crystal, symmetry, theory, r²SCAN bandgap excluding SOC [eV]
monoclinic GaHF4, C2/c, r2SCAN, 6.65
orthorhombic HgSr2SbAs, Cmc2_1, r2SCAN, 0.23